Calculated properties

Calculations on CrRh3 (space group Pm-3m) with r2SCAN-L yield a density of states within about 0.2 eV of the Fermi level of 1.034 states/eV per atom, a mean Fermi velocity of 4.745 10⁵ m/s, a spin polarisation near the Fermi level of 26.84 % and a largest spin moment on one atom of 2.301 μB.

Calculations on GaHSe (space group P42/mmc) with r2SCAN yield a calculated least direct gap of 0.78 eV.